## La6CN2F3 (space group C2/m, #12)
r2SCAN results
reflectance trough wavelength: 450 nm
reflectance at the dip: 15 %

## CaLaIrGa (space group Amm2, #38)
r2SCAN results
small-sphere absorption in water over the 400–700 nm range: 18 μm²/μm³
small-sphere absorption in water over the 700–1350 nm range: 6.0 μm²/μm³

## non-crystalline GeTeSe (atomic ratio Ge:Te:Se = 49:11:40)
r2SCAN+rVV10 results
remark: a learned potential made the glass
dens.: 4.95 g/cm³

## LaAg5Al2 (space group Immm, #71)
r2SCAN results
hyperbolic bandwidth: 0.00 eV
mean imaginary part of the interband dielectric function from 800 to 2500 nm: 45

## CaSn2O3 (space group Pnma)
r2SCAN+rVV10 results
remark: without LO-TO splitting
highest Γ-point phonon frequency: 661 cm-1

## MnFe4Ga (space group P3m1, #156), (11-21) surface
r2SCAN results
surface energy per unit area: 2.1 J m⁻²

## CaIrPtSi2 (space group I-4m2, #119)
PBEsol results
frequency of the lowest Γ-point optical mode (negative values denote imaginary frequencies): 105.7 cm-1

## CsYIn2Cl6 (space group R3, #146), Hg incorporated on the In sublattice (site 2 of 2), 1-in-6 replacement
PBEsol results
substitution energy E_sub: 1.4 eV

## GeBr2F10 (space group P21/c, #14)
r2SCAN+rVV10 results
B/G: 2.29
vl: 2.94 km s⁻¹
vt: 1.55 km s⁻¹
mean sound speed: 1.73 km s⁻¹
Debye temperature θD: 213 K
κL,min: 0.57 W/m·K

## YCu3Ge (space group P4mm, #99)
r2SCAN results
average volume per atom: 16 Å³/atom

## NaCaSiO3(OH) (space group P21), electrons
r2SCAN+SOC results
Seebeck coefficient at 300 K and a carrier concentration of 1e+18 cm⁻³: -397 μV/K
Seebeck coefficient at 300 K and a carrier concentration of 1e+19 cm⁻³: -207 μV/K
Seebeck coefficient at 300 K and a carrier concentration of 1e+20 cm⁻³: -66 μV/K

## HfS2 on BiTeCl
HSE06 with r2SCAN's spin-orbit shift results
calculated Eg(top layer): 2.01 eV

## Mg8CuAg2 (space group C2/m, #12)
r2SCAN results
average volume per atom: 20 Å³/atom

## SrYTe2 (space group R-3m, #166)
r2SCAN+rVV10 results
occupation n_4d per Y atom: 2.2
occupation n_5s per Te atom: 1.7
EF-referenced center of mass of the occupied Te 5s partial DOS: -12.57 eV
occupation n_5p per Te atom: 4.9
EF-referenced center of mass of the occupied Te 5p partial DOS: -4.21 eV

## Sc2Ru3Sn (space group Cmmm, #65)
r2SCAN results
elastic stiffness constant C11: 270 GPa
elastic stiffness constant C12: 136 GPa
elastic stiffness constant C13: 110 GPa
elastic stiffness constant C22: 261 GPa
elastic stiffness constant C23: 111 GPa
elastic stiffness constant C33: 287 GPa

## SiS (space group Cmc21, #36)
r2SCAN+rVV10 and r2SCAN results
maximum longitudinal piezoelectric stress coefficient: 0.38 C/m2
largest longitudinal piezoelectric modulus d: 3.5 pC/N
largest shear component of the piezoelectric strain tensor: 3.9 pC/N
unsigned hydrostatic piezo coefficient dh: 6.5 pC/N
maximum longitudinal piezoelectric voltage coefficient: 26.3 mV m/N
maximum piezoelectric coupling k² for the thickness mode: 1.1 %

## Pnma PtGe(011) on P-3m1 Pr2O3(01-11)
r2SCAN+rVV10 results
remark: this method failed a lab check: work of separation
work per unit area to separate the interface into two free surfaces: 1.09 J m⁻²

## SrMgAu2Ga2 (space group P-3m1)
optPBE-vdW results
E_form: -0.6 eV atom⁻¹

## Hf3SnO8 (space group P2, #3), n-type carriers
HSE06+SOC results
Seebeck coefficient at 300 K and a carrier concentration of 1e+18 cm⁻³: -504 μV/K
Seebeck coefficient at 300 K and a carrier concentration of 1e+19 cm⁻³: -308 μV/K
Seebeck coefficient at 300 K and a carrier concentration of 1e+20 cm⁻³: -132 μV/K
Seebeck coefficient at 300 K and a carrier concentration of 1e+21 cm⁻³: -45 μV/K

## Zn2Cd6S7Se (space group P3m1, #156)
PBEsol results
optical absorption threshold at 10 per micron: 2.834 eV
reflectance R at λ = 589 nm: 21.75 %
index of refraction at 589 nm: 2.721
extinction coefficient at 589 nm: 0.248
index of refraction at 193 nm: 2.404
extinction coefficient at 193 nm: 1.826

## PdAgAu6 (space group Amm2, #38)
r2SCAN results
mean imaginary part of the interband dielectric function from 800 to 2500 nm: 13

## CsNb(PO4)2 (space group C2/m, #12)
r2SCAN results
remark: without LO-TO splitting
highest Γ-point phonon frequency: 1281 cm-1

## Au7Sn2Ge2 (space group C2/m, #12)
r2SCAN results
small-sphere absorption in water over the 400–700 nm range: 13 μm²/μm³
small-sphere absorption in water over the 700–1350 nm range: 2.6 μm²/μm³

## Y3MnFe8 (space group R3m, #160)
r2SCAN results
ħω_p: 2.70 eV
Fermi velocity vF (rms): 2.01 ×10⁵ m/s
resistivity–mean free path product (ρλ): 19.3 ×10⁻¹⁶ Ω m²
smallest principal plasma frequency: 2.46 eV
plasma frequency along the direction where it is highest: 2.81 eV
electrical resistivity times electron mean free path (ρ·λ) for transport along the best axis: 18.8 ×10⁻¹⁶ Ω m²